Calculated properties

| crystal | space group | case | functional | result |
|---|---|---|---|---|
| Ca4LaO5 | I4/m | - | DFT-r2SCAN | plasma energy (minimum over polarisation directions) 3.32 eV; median-to-maximum ratio of the plasma frequencies along the three principal axes 0.90; fraction of incident solar radiation absorbed by a flat surface 54 %; light transmittance τv of a layer of thickness 10 nm under daylight illumination 95 %; plasmonic quality factor −ε1/ε2 at 633 nm 0.00; reflectivity R(λ = 633 nm) 3 % |
| Li3Ti4O8 | P-4m2 | wavelength: 555, thickness: 200 | DFT-r2SCAN | plasma energy (minimum over polarisation directions) 0.81 eV; median-to-maximum ratio of the plasma frequencies along the three principal axes 0.51; energy width ΔE of the transparent range above the lowest plasmon resonance 2.13 eV; reflectivity R(λ = 555 nm) 9 %; plasmonic quality factor −ε1/ε2 at 555 nm 0.00; CIELAB lightness 47 |
| In3GeO6 | Ia-3, no. 206 | - | r2SCAN+rVV10 | plasma energy (minimum over polarisation directions) 3.16 eV; median-to-maximum ratio of the plasma frequencies along the three principal axes 1; fraction of incident solar radiation absorbed by a flat surface 61 %; light transmittance τv of a layer of thickness 10 nm under daylight illumination 95 %; plasmonic quality factor −ε1/ε2 at 633 nm 0.00; reflectivity R(λ = 633 nm) 2 % |
| Cs6GaO3 | Immm | wavelength: 555, thickness: 200 | DFT-r2SCAN | plasma energy (minimum over polarisation directions) 1.42 eV; median-to-maximum ratio of the plasma frequencies along the three principal axes 0.97; energy width ΔE of the transparent range above the lowest plasmon resonance 10.32 eV; reflectivity R(λ = 555 nm) 2 %; plasmonic quality factor −ε1/ε2 at 555 nm 0.00; CIELAB lightness 16 |
| Hf2Ca3N4 | P-3m1, no. 164 | - | DFT-r2SCAN | plasma energy (minimum over polarisation directions) 1.22 eV; median-to-maximum ratio of the plasma frequencies along the three principal axes 1; fraction of incident solar radiation absorbed by a flat surface 64 %; light transmittance τv of a layer of thickness 10 nm under daylight illumination 82 %; plasmonic quality factor −ε1/ε2 at 633 nm 0.00; reflectivity R(λ = 633 nm) 10 % |
| Ta2N3 | P-4m2, no. 115 | - | r2SCAN+rVV10 | plasma energy (minimum over polarisation directions) 2.11 eV; median-to-maximum ratio of the plasma frequencies along the three principal axes 1; fraction of incident solar radiation absorbed by a flat surface 60 %; light transmittance τv of a layer of thickness 10 nm under daylight illumination 51 %; plasmonic quality factor −ε1/ε2 at 633 nm 0.00; reflectivity R(λ = 633 nm) 29 % |
| Cs2K5GaAs2 | C2/m | wavelength: 555, thickness: 200 | DFT-r2SCAN | plasma energy (minimum over polarisation directions) 0.23 eV; median-to-maximum ratio of the plasma frequencies along the three principal axes 0.98; energy width ΔE of the transparent range above the lowest plasmon resonance 0.35 eV; reflectivity R(λ = 555 nm) 8 %; plasmonic quality factor −ε1/ε2 at 555 nm 0.00; CIELAB lightness 33 |